MgEu4Tl (Fmmm); PBE+U; volume of the unit cell (Z = 8) 1828 Å³; volume per atom 38.09 Å³
LiAgTa₂O₆ (R32); DFT-LDA; volume of the conventional unit cell (hexagonal axes) 331.0 Å³; number of formula units Z 3
MoRh₆Al (P4/mmm); DFT (PBEsol); unit cell volume 109.1 Å³; number of formula units Z 1; volume per atom 13.64 Å³
LiCr₂Te₄ (Fd3̄m); r2SCAN meta-GGA; cell volume V (56 atoms) 1490 Å³
K2SiAs2 (Ibam); r2SCAN+rVV10; volume of the conventional unit cell (20 atoms) 579.4 Å³; volume per atom 28.97 Å³
CdS (P3m1); Stillinger-Weber (force field); conventional cell volume 397.4 Å³; number of atoms in the cell 16
Mg₂ZnAs₂ (I4₁/acd); r2SCAN meta-GGA; cell volume V (160 atoms) 3582 Å³; volume per atom 22.39 Å³
SnS2 (Fd-3m); DFT-LDA; unit cell volume (48 atoms) 1071 Å³
GaAl₃Sb₄ (P4̄3m); r2SCAN meta-GGA; unit cell volume (8 atoms) 235.3 Å³
LaAg (Pm-3m); DFT (PBEsol); unit-cell volume (Z = 1) 52.79 Å³
DyNi4Cd (F-43m); r2SCAN meta-GGA; unit cell volume 336.0 Å³; number of atoms in the cell 24
Nb2Mn2Al (C2/m); r2SCAN meta-GGA; unit cell volume 767.0 Å³; number of formula units Z 10